First-principles data

r2SCAN + spin-orbit coupling gives Cd2GeSiAs4 (space group I-4) (remark: The undoped crystal's own electrons and holes change the coefficient by 10 μV/K or more up to 10¹⁸ per cm³ at 900 K, and the second set's often at heavier doping and lower temperature too. Those values hang on the gap, and on giving electrons and holes the same relaxation time. r2SCAN usually makes a gap too narrow. HSE06 gives these bands a gap of 1.01 eV) a Sa (undoped, 600 K) of -379 uV/K, a Sa (undoped, 900 K) of -256 uV/K, a thermoelectric power of the undoped crystal parallel to the c axis at 600 K of -339 uV/K and a thermoelectric power of the undoped crystal parallel to the c axis at 900 K of -239 uV/K. SCAN+rVV10 gives ZrTaMo2 (space group Fm-3m) (fixed ZrTaNb2 cell) a density of states N(E) averaged over approximately EF ± 0.2 eV of 1.276 states/eV per atom and an average electron speed at the Fermi level of 4.897 10⁵ m/s. r²SCAN predicts that Ge4Sn2STe5 (space group P3m1) has a hole conductivity effective mass (directional harmonic mean) of 0.487 m₀, a G_VRH of 21.44 GPa, a VRH Young's modulus of 52.17 GPa, a c11 of 85.21 GPa and a c12 of 20.61 GPa. r2SCAN + spin-orbit coupling predicts that RbCrV2O7 (space group P2/c) has a μ₀M_spin of 0.25 T. r2SCAN+rVV10 predicts that an Ag(111) (Fm-3m)/Ta3N5(001) (Cmcm) stack (remark: this method failed a lab check: work of separation) has a separation work of 1.32 J m-2. r2SCAN with HSE06 band edges gives antisite Te on the Ge sublattice in MgGeTeO6 (space group P-31c) (remark: further charges may be stable) a 0–0 transition energy for hole capture starting from charge state +1 of 3.20 eV, a relaxation energy for hole capture in charge state +1 of 1.36 eV, a ⟨ħω⟩ (h⁺ capture, initial q = +1) of 73 meV, a lower-bound estimate of the Huang–Rhys parameter S for hole trapping in charge state +1 of 18.6, a classical barrier ΔEb for non-radiative hole capture in the +1 charge state of 0.62 eV and an emission peak energy for radiative hole capture in charge state +1 of 1.84 eV. r2SCAN+rVV10 gives Y6SnAs2Te3 (space group C2/m) a L* of 62, a CIE a* of 2, a b* of 0.00 and a C* (CIELAB color) of 2. r²SCAN gives a (0001) slab of HfZrAu2Ga2 (space group P-6m2) (outermost layer a half-occupied layer of Zr, subsurface Ga) a mean tensile surface stress (τ11 + τ22)/2 of -1.0 N/m. MS0 gives CoAu7Si2 (space group I4/mmm) (fixed CoPt7Si2 cell) a maximum atom-resolved spin moment of 2.232 μB. r²SCAN predicts that Ca3Sc4O9 (space group R3) has an atomic volume of 13 A^3/atom. r2SCAN+rVV10 with HSE06 band edges gives a vacant Cd site in Cd4Te3Se (space group P-43m) a zero-phonon transition energy for electron capture by the q = -1 defect of 0.76 eV, a reorganisation energy λ for electron capture by a centre of charge -1 of 0.35 eV, a mean phonon energy ħω for electron capture at q = -1 of 11 meV, a lower-bound estimate of the Huang–Rhys parameter S for electron trapping in charge state -1 of 31.6, a classical activation energy for non-radiative electron capture by a centre of charge -1 of 0.12 eV and a PL band maximum ħω_max for radiative capture of a CBM electron in charge state -1 of 0.41 eV. DD-r2SCANH predicts that BeNi7C32O32 (space group R3) has a calculated band gap of 3.9 eV. r2SCAN+rVV10 gives Sb2P3Te9 (space group P2_1/c) a density ρ of 5.44 g cm⁻³, an E_compound − E_competing phases of 99 meV/atom and a cohesive energy of 2.72 eV per atom. HSE06 + spin-orbit coupling gives electrons in Sc6WO12 (space group R-3) (remark: The electrons are so heavy that they may hop rather than move in bands, which the calculation assumes) a S at carrier concentration 1e+18 cm⁻³ and T = 300 K of -755 uV/K, a S at carrier concentration 1e+19 cm⁻³ and T = 300 K of -557 uV/K, a S at carrier concentration 1e+20 cm⁻³ and T = 300 K of -358 uV/K and a S at carrier concentration 1e+21 cm⁻³ and T = 300 K of -154 uV/K. r²SCAN gives CsAlCl2Br2 (space group R3m) a formation enthalpy of -1.4 eV per atom. r²SCAN predicts that a neutral vacant Ga site in YRuGa3 (space group Pm-3m) (Wyckoff position 1b (0.5, 0.5, 0.5), in the Ga-rich limit) has an unrelaxed defect formation energy of 1.48 eV and a change in net magnetisation of 0.0 μB. r2SCAN+rVV10 gives Cs5K3I8 (space group R-3m) an average volume of cesium atoms by Bader partitioning of 41.7 Å3, an average volume of potassium atoms by Bader partitioning of 24.3 Å3 and an average volume of iodine atoms by Bader partitioning of 64.2 Å3. r2SCAN+U gives NaMnCrF6 (space group P321) a c-axis hole mass mh,c of 7.7 m₀. HSE06+BSE predicts that Ac2HfN2Se2 (space group I4/mmm) has a binding energy of the lowest Q = 0 exciton of 0.223 eV and an excitation energy of the lowest-lying bright excitonic state of 1.825 eV. In experiments on CdBr2 (C19, R-3m), the density is 5.192 g/cm³. r2SCAN+rVV10 gives CdBr2 (space group R-3m) a G of 10.4 GPa, a Young's modulus E of 26.9 GPa, a Poisson's ratio ν of 0.29, a density ρ of 5.24 g cm⁻³, a K of 19.4 GPa and a universal anisotropy of 1.6. HSE predicts that C3H10HgI3N (space group P2_1/c) has a calculated smallest direct gap of 3.12 eV, a calculated band gap including spin-orbit coupling of 2.86 eV and a calculated direct gap Eg,dir with spin-orbit coupling included of 2.86 eV. r²SCAN gives Sr2Pd4SbAs3 (space group P-4m2) a calculated band gap including spin-orbit coupling of 0.00 eV. r²SCAN predicts that Sc2CuAg (space group P4/mmm) has a L* of 66, a CIE a* of 11, a b* of 3 and a C* (CIELAB color) of 11. r²SCAN predicts that Na4SnO3 (space group Cc) has a linear pressure coefficient of Eg of 5.2 meV/GPa, a calculated band-gap deformation potential dE_g/d ln V of -0.20 eV, a calculated dE_g^dir/d ln V of -0.57 eV and a K of 38.5 GPa.